Tm3Ni6Ga2 (Im-3m) by r2SCAN -> Tm 5d partial density of states at the Fermi level per eV per Tm atom 0.59, Ni 3d partial density of states at the Fermi level per eV per Ni atom 0.40, Ga 4s partial density of states at the Fermi level per eV per Ga atom 0.033, Ga 4p partial density of states at the Fermi level per eV per Ga atom 0.54
YMn2Ge2 (I4/mmm) by r2SCAN -> Y 4d partial density of states at the Fermi level per eV per Y atom 0.65, Mn 3d partial density of states at the Fermi level per eV per Mn atom 0.57, Ge 4s partial density of states at the Fermi level per eV per Ge atom 0.029, Ge 4p partial density of states at the Fermi level per eV per Ge atom 0.17